First-principles data

rock-salt SrSe | rev-vdW-DF2 | TO(Γ) frequency 137 cm-1; vs observed: zone-centre TO phonon 141 cm⁻¹
rock-salt KBr (space group No. 225) | PET-OMAD, harmonic, on a structure that the potential relaxed and DFT didn't | TO(Γ) frequency 110 cm-1; vs observed: zone-centre TO phonon 114 cm⁻¹